Simulation summary

Within r2SCAN, the (110) surface of Sc3SiSe2 (C2/c) (ending in Se over Sc) is found to have an E_vac − E_F of 4.01 eV. Within r²SCAN+SOC, the (1 1 0) facet of La1 Pt1 (Fm-3m) (film thickness 16.8 Å) is found to have an E_vac − E_F of 3.14 eV. The (0 0 1) facet of Hf2 Ni2 Ti1 (Immm) (film thickness 12.6 Å) was studied in vdW-DF3-opt2, where its E_vac − E_F equals 3.51 eV. A (101)-oriented film of Ga1 Si1 Zr4 (approximately 8 Å thick, indexed in the ordered unit cell, with Cd on the outermost Ga sites) was studied in r2SCAN, where its E_vac − E_F equals 3.64 eV. The (0 0 1) facet of Ga1 La1 Ni1 (P2_1/c) (LaGa-terminated, with Ni beneath) was studied in r2SCAN, where its E_vac − E_F equals 3.23 eV. Sb_Te in a sheet of Te2 W1 (1-in-24 replacement) was studied in revTPSS (remark: doubtful), where its E_vac − E_F equals 4.98 eV. The (110) surface of MnFeB2 (I41md) was studied in r2SCAN, where its E_vac − E_F equals 5.02 eV. The (0001) facet of Au1 Mg4 Pd3 (R-3m) (Au-terminated, with Mg beneath) was studied in r2SCAN, where its E_vac − E_F equals 4.45 eV. The (1 1 2) facet of Co1 Ga5 Ti1 (P4/mmm) (spin-unpolarized) was studied in r2SCAN, where its E_vac − E_F equals 4.62 eV. The (0 1 0) facet of Mo1 P4 (C2/c) (terminated by 2 P, with 2 P beneath) was studied in r2SCAN, where its E_vac − E_F equals 5.31 eV. Within r²SCAN+rVV10, the (101) surface of Ni3P (Pnma) (no spin) is found to have an E_vac − E_F of 4.70 eV. Within r2SCAN, the (100) surface of La3AlC (Pm-3m) (ending in LaAl over La2C) is found to have an E_vac − E_F of 2.76 eV. Within r2SCAN, the (1 1 0) facet of Co4 Fe1 Ni4 (I4/mmm) is found to have an E_vac − E_F of 4.49 eV. The (1 0 0) facet of CsCl-type RuAl (Al-terminated, with Ru beneath) was studied in r2SCAN, where its E_vac − E_F equals 3.18 eV. Within r2SCAN, the (100) surface of La2Mo2O7 (Pnnm) (ending in La over O) is found to have an E_vac − E_F of 3.52 eV. The (0 1 0) facet of Pd1 Y2 (Pnma) (Pd1 Y2-terminated, with Pd1 Y2 beneath) was studied in r2SCAN, where its E_vac − E_F equals 3.15 eV. Within r2SCAN, the (0 0 1) facet of Fe2 S1 Se3 (Pm) (Se-terminated, with Fe and Se beneath) is found to have an E_vac − E_F of 4.99 eV. The (1 0 0) facet of Pt1 Se1 Sn1 (Pca2_1) (SnSe-terminated, with 2 Pt beneath) was studied in r2SCAN, where its E_vac − E_F equals 4.80 eV. Within r2SCAN, the (2 3 0) facet of P1 Ti2 (Pnnm) is found to have an E_vac − E_F of 3.46 eV. Within r2SCAN, the (1 0 0) facet of B4 La1 Os4 (P4_2/n) (terminated by half a plane of La, with Os beneath) is found to have an E_vac − E_F of 3.36 eV. The (10-11) facet of Sb4 Ti3 Zr1 (R3) (Ti-terminated, with Sb, Sb, Ti and Zr beneath) was studied in r2SCAN, where its E_vac − E_F equals 4.33 eV. The (1 1 0) facet of Au1 P4 Sn5 (I4/mmm) (film thickness 11.1 Å) was studied in PBEsol, where its E_vac − E_F equals 4.52 eV. Within r²SCAN+rVV10, the (100) surface of TiVC (I-4m2) (6.2 Å film) is found to have an E_vac − E_F of 3.85 eV. The (0 1 0) facet of Au1 Ca2 Pt1 (P2_1/m) (film thickness 8.8 Å) was studied in PBEsol, where its E_vac − E_F equals 3.14 eV. Within r2SCAN, the (1 0 0) facet of L21 Pd2TiIn (TiIn-terminated, with 2 Pd beneath) is found to have an E_vac − E_F of 4.05 eV. The (2-1-11) facet of Ge1 Si1 Ta1 (P3_212) was studied in r2SCAN, where its E_vac − E_F equals 4.37 eV. Within r2SCAN, the (0 0 1) facet of Nb8 Pd1 (Fmmm) (film thickness 13.7 Å) is found to have an E_vac − E_F of 4.57 eV. The (2 1 1) facet of B2 FeCo was studied in r2SCAN, where its E_vac − E_F equals 4.22 eV. Within PBEsol, the (3 0 1) facet of Co2 Nb1 Sn1 (I4/mmm) is found to have an E_vac − E_F of 4.05 eV. Within r2SCAN, the (1 1 0) facet of La5 Pt1 Zn4 (P4/mmm) (film thickness 7.8 Å) is found to have an E_vac − E_F of 3.03 eV. The (1 3 0) facet of Hf4 N5 (I4/m) was studied in r2SCAN, where its E_vac − E_F equals 2.62 eV. Within r2SCAN, the (1 0 0) facet of Eu1 Hg1 (Pm-3m) (Eu-terminated, with Hg beneath) is found to have an E_vac − E_F of 2.86 eV.